First-principles data

Mg₂BiSbO₆ [No. 148]; DFT (r2SCAN); volume of the conventional unit cell (hexagonal axes) 394.9 Å³; number of formula units Z 3; volume per atom 13.16 Å³
BaMg₂Bi₂ [No. 164]; DFT (r2SCAN); volume of the conventional unit cell 171.2 Å³; number of atoms in the cell 5